Computed values

At the r²SCAN level, trigonal Ca₂(CN₂)F₂ (space group P-3m1) shows an rms displacement of Ca along c at 298 K of 0.091 Å, a Ca RMS displacement ⊥ c at 298 K of 0.089 Å, an rms displacement of C along c at 298 K of 0.085 Å, a C RMS displacement ⊥ c at 298 K of 0.092 Å, an rms displacement of N along c at 298 K of 0.086 Å and a N RMS displacement ⊥ c at 298 K of 0.113 Å.
According to r²SCAN, orthorhombic Sr₂AuF₆ (space group Cmce) (T = 300 K) has a phonon frequency below which 50% of the heat is carried of 39 cm-1 and a phonon frequency below which 90% of the heat is carried of 140 cm-1.
According to HSE, monoclinic At₂Cl (space group C2) has a calculated band gap Eg of 2.03 eV.
According to r²SCAN, rhombohedral Li₃Rh₂Ga₃ (space group R3m) has a wavelength of the dip in reflectivity of 400 nm and a reflectance at the local minimum of the reflection spectrum of 42 %.
According to HSE, orthorhombic Ti₂VSi₂Ge (space group Cmmm) has a bulk modulus of 147 GPa.
At the HSE level, hexagonal W₄NiGaC₂ (space group P-6m2) shows a bulk modulus of 256 GPa.
At the HSE level, MgTa3S6 (space group P6322) shows a calculated band gap Eg of 0.00 eV.
According to r²SCAN, monoclinic HgZn₂Se₃ (space group Cc) has a calculated band gap Eg of 0.86 eV.
At the r2SCANh level, CsCl-type TlI (space group Pm-3m) shows a TO phonon wavenumber at the Brillouin zone centre of 24.6 cm-1. Measurements on it find a zone-centre TO phonon of 53 cm⁻¹ (CsCl type, infrared absorption).
According to r²SCAN, Pu(OH)2Br (space group P21/m) has an electron effective mass me* along the b direction of 2.8 m₀ and a me* along c of 20 m₀.
At the HSE06+BSE level, titanite-type CaGe₂O₅ (space group C2/c) shows a n(589 nm) with excitonic effects of 1.908.
At the HSE level, Ba3Sr4O7 (space group Immm) shows a calculated band gap Eg of 3.85 eV.
At the DFT-LDA level, Br (space group R-3m) shows a lowest optical-branch frequency at the BZ center (negative for an imaginary mode) of -64.53 cm-1.
According to HSE, CaSn2Te3 (space group Immm) has a calculated band gap Eg of 0.89 eV.
According to r2SCAN+U, trigonal PbMnOsO₆ (space group P-31c) has a minimum manganese–oxygen bond distance d_min of 1.90 Å, a minimum osmium–oxygen bond distance d_min of 1.92 Å and a minimum lead–oxygen bond distance d_min of 2.50 Å.
According to r²SCAN, amorphous Fe67B15Mo10Al8 (remark: a learned potential made the glass) has a density d of 7.31 g/cm3.
At the r2SCAN+U level, rhombohedral BiMgMn₂O₆ (space group R3) shows a shear modulus of 40.6 GPa, a Young's modulus E of 112 GPa, a Poisson's ratio σ of 0.38, a ρ_calc of 6.69 g/cm3, an inverse volume compressibility of 157 GPa and a universal elastic anisotropy (AU) of 4.4.
According to r2SCAN+rVV10, SrCaMgSbAs (space group Cmc21) has an effective hole mass parallel to a of 0.41 m₀, an effective mass of holes in the c direction of 2.1 m₀ and an effective mass of holes in the b direction of 2.2 m₀.
According to r2SCAN+rVV10, monoclinic La₆As₅S (space group C2/m) has a stiffness matrix element C11 of 131 GPa, a stiffness matrix element C12 of 39.0 GPa, a stiffness matrix element C13 of 53.0 GPa, a stiffness matrix element C22 of 131 GPa, a stiffness matrix element C23 of 53.1 GPa and a stiffness matrix element C33 of 117 GPa.
At the r²SCAN level, spinel CdSc₂S₄ shows a stiffness matrix element C11 of 98.9 GPa, a stiffness matrix element C12 of 65.8 GPa and a stiffness matrix element C44 of 37.0 GPa.
At the r2SCAN + SOC level, negative charge carriers (e⁻) in tetragonal Sr₄Al₆MoO₁₆ (space group I-4m2) (remark: The electrons are so heavy that they may hop rather than move in bands, which the calculation assumes) shows a thermoelectric power at 900 K and a carrier density of 1e+18 cm⁻³ of -744 uV/K, a thermoelectric power at 900 K and a carrier density of 1e+19 cm⁻³ of -546 uV/K, a thermoelectric power at 900 K and a carrier density of 1e+20 cm⁻³ of -346 uV/K and a thermoelectric power at 900 K and a carrier density of 1e+21 cm⁻³ of -139 uV/K.
At the HSE level, Ba4Sn2Bi5 (space group P2/m) shows a mean atomic volume of 37.9 Å^3/atom.
At the DD-r2SCANH level, Tl2ZnSiTe4 (space group I-42m) shows a calculated width of the largest electronic gap close to EF of 1.262 eV and a calculated HOMO-LUMO gap of 1.262 eV.
According to r²SCAN, orthorhombic CaPdGa₄ (space group Pmma) has a formation energy of -0.47 eV atom⁻¹.